Task: estimate the r2SCAN+rVV10 result for a Fm-3m nickel(100)/P4_2/nmc zirconia(001) junction (remark: this method failed a lab check: work of separation).
Answer: interfacial work of separation 2.08 J/m²

Q: What does r2SCAN+rVV10 give for a Fd-3m YIr2(111)/Pnma iron monoboride (001) junction?
A: The interfacial work of separation is 3.87 J/m², the shortest nearest-neighbor distance across the interface is 2.08 Å and the contact potential difference Φ(YIr2) − Φ(FeB) is -1.16 eV.